{"formula": "RbNi4(PO4)3", "sg": "Pnnm, No. 58", "xc": "r²SCAN+U", "hole eff. mass (c direction) [m_0]": 0.91, "hole mass along the b-axis [m_0]": 38}